Simulation summary

1. Ti5CoNi4 (P4/mmm): r2SCAN (ρλ)_max (worst transport axis) 22.0 ×10⁻¹⁶ Ω m², current spin polarisation P -18 %
2. NbVRh2 (P4/mmm): r2SCAN (ρλ)_max (worst transport axis) 23.5 ×10⁻¹⁶ Ω m²
3. MoCr₅Rh₆ (P2/m): r2SCAN (ρλ)_max (worst transport axis) 15.3 ×10⁻¹⁶ Ω m²
4. Zr₃NbPd₁₂ (P4/mmm): r2SCAN (ρλ)_max (worst transport axis) 68.3 ×10⁻¹⁶ Ω m², current spin polarisation P 6 %
5. SrPt₄Ga₂Al (R-3m): r2SCAN (ρλ)_max (worst transport axis) 33.2 ×10⁻¹⁶ Ω m²
6. Sc₃Ag₂In₄ (C2/m): r2SCAN (ρλ)_max (worst transport axis) 21.0 ×10⁻¹⁶ Ω m², current spin polarisation P -6 %
7. Ca₄Pd₃Ga (Pmm2): r2SCAN (ρλ)_max (worst transport axis) 55.2 ×10⁻¹⁶ Ω m²
8. Sr₂Ag₃Ge (Pmm2): r2SCAN (ρλ)_max (worst transport axis) 25.0 ×10⁻¹⁶ Ω m²
9. Sc₃RuGa₃Sn₂ (P-62m): r2SCAN (ρλ)_max (worst transport axis) 57.3 ×10⁻¹⁶ Ω m²
10. Sr2Cu3In (Fmmm): r2SCAN (ρλ)_max (worst transport axis) 40.4 ×10⁻¹⁶ Ω m²
11. Pd₃CuAu₄ (C2/m): r2SCAN (ρλ)_max (worst transport axis) 12.9 ×10⁻¹⁶ Ω m²
12. Sc₃Cu₂Ga₃ (Cmcm): r2SCAN (ρλ)_max (worst transport axis) 30.7 ×10⁻¹⁶ Ω m²
13. BaNiCuAl5 (Imm2): r2SCAN (ρλ)_max (worst transport axis) 21.5 ×10⁻¹⁶ Ω m²
14. Ta₂CSeS (P3m1): r²SCAN+rVV10 (ρλ)_max (worst transport axis) 456 ×10⁻¹⁶ Ω m²
15. SrMgSn3 (I-4m2): r2SCAN (ρλ)_max (worst transport axis) 36.2 ×10⁻¹⁶ Ω m²
16. CuSc₆Br₁₀ (P-1): r²SCAN+rVV10 (ρλ)_max (worst transport axis) 93.8 ×10⁻¹⁶ Ω m²
17. CaIrPdSn2 (P4/nmm): r2SCAN (ρλ)_max (worst transport axis) 30.0 ×10⁻¹⁶ Ω m²
18. In2Sn2Bi3 (Cmmm): r²SCAN+rVV10 (ρλ)_max (worst transport axis) 10.5 ×10⁻¹⁶ Ω m²
19. Ti₃MnPd₂Al₃ (P-62m): r2SCAN (ρλ)_max (worst transport axis) 24.3 ×10⁻¹⁶ Ω m², current spin polarisation P 11 %
20. Ca₄Mg₃In (R-3m): r2SCAN (ρλ)_max (worst transport axis) 15.0 ×10⁻¹⁶ Ω m²
21. Fe₆Ge₂N (P4/mmm): r2SCAN (ρλ)_max (worst transport axis) 32.1 ×10⁻¹⁶ Ω m², current spin polarisation P 23 %
22. Ca₂RuAl₃ (R-3m): r2SCAN (ρλ)_max (worst transport axis) 16.9 ×10⁻¹⁶ Ω m², current spin polarisation P 18 %
23. μ-Ta₆Fe₇: r2SCAN (ρλ)_max (worst transport axis) 57.2 ×10⁻¹⁶ Ω m²
24. La₃Ni₄In₇ (C2/m): r2SCAN (ρλ)_max (worst transport axis) 34.9 ×10⁻¹⁶ Ω m²